Computed values

crystal	method	remark	pressure [GPa]
amorphous N50Si50 at 3.029 g/cm³	r²SCAN+rVV10	a learned potential made the glass	-0.3
amorphous B44N41H8C7 at 2.928 g/cm³	r²SCAN+rVV10	a learned potential made the glass; the glass is under strong stress	12.9
C84O7Si9 glass (mass density 2.307 g cm⁻³)	r²SCAN+rVV10	a learned potential made the glass	-3.3
amorphous Si58H42 at 1.839 g/cm³	r²SCAN+rVV10	a learned potential made the glass	1.9